formula & space group & functional & result \\
\hline
AuCa$_{4}$Pt & P4/mmm, No. 123 & r2SCAN meta-GGA & number of electrons in occupied 5d states per Pt atom 9.6; occupied Pt 5d band centre relative to E$_{F}$ -3.22 eV; number of electrons in occupied 5d states per Au atom 9.9; occupied Au 5d band centre relative to E$_{F}$ -5.10 eV \\
La2Ag3ZnSn4 & P-4m2 & r2SCAN meta-GGA & number of electrons in occupied 5d states per La atom 2.1; occupied La 5d band centre relative to E$_{F}$ -2.22 eV; number of electrons in occupied 4f states per La atom 0.2; occupied La 4f band centre relative to E$_{F}$ -1.38 eV; number of electrons in occupied 4d states per Ag atom 9.8; occupied Ag 4d band centre relative to E$_{F}$ -5.47 eV \\
VO2F & P31 & r2SCAN meta-GGA & number of electrons in occupied 3d states per V atom 2.8; occupied V 3d band center relative to the valence band maximum -3.43 eV; number of electrons in occupied 2p states per O atom 4.6; occupied O 2p band center relative to the valence band maximum -2.28 eV; number of electrons in occupied 2p states per F atom 5.5; occupied F 2p band center relative to the valence band maximum -3.30 eV \\
NbSbZr$_{3}$ & C2/m, No. 12 & r2SCAN meta-GGA & number of electrons in occupied 5p states per Sb atom 3.6; occupied Sb 5p band centre relative to E$_{F}$ -3.68 eV \\
Ba2BiFeSe5 & Pnma & r2SCAN+rVV10 & number of electrons in occupied 5p states per Ba atom 6.0; occupied Ba 5p band center relative to the valence band maximum -12.46 eV; number of electrons in occupied 6s states per Bi atom 1.9; occupied Bi 6s band center relative to the valence band maximum -10.30 eV; number of electrons in occupied 6p states per Bi atom 2.3; number of electrons in occupied 3d states per Fe atom 6.3 \\
spinel CoO$_{4}$Rh$_{2}$ & - & r2SCAN+U & number of electrons in occupied 3d states per Co atom 7.2; occupied Co 3d band center relative to the valence band maximum -3.63 eV; number of electrons in occupied 4d states per Rh atom 7.3; occupied Rh 4d band center relative to the valence band maximum -2.24 eV; number of electrons in occupied 2p states per O atom 5.0; occupied O 2p band center relative to the valence band maximum -4.85 eV \\
C$_{3}$H$_{8}$N$_{4}$O$_{2}$S & P2$_{1}$/c, No. 14 & r2SCAN+rVV10 & number of electrons in occupied 2p states per N atom 3.8; occupied N 2p band center relative to the valence band maximum -5.54 eV; number of electrons in occupied 3p states per S atom 4.4; occupied S 3p band center relative to the valence band maximum -1.20 eV \\
C$_{10}$H$_{5}$ClF$_{2}$N$_{2}$OS & P$\bar{1}$, No. 2 & r2SCAN+rVV10 & number of electrons in occupied 2p states per N atom 3.6; occupied N 2p band center relative to the valence band maximum -5.36 eV; number of electrons in occupied 3p states per S atom 3.7; occupied S 3p band center relative to the valence band maximum -3.88 eV; number of electrons in occupied 3p states per Cl atom 5.0; occupied Cl 3p band center relative to the valence band maximum -4.00 eV \\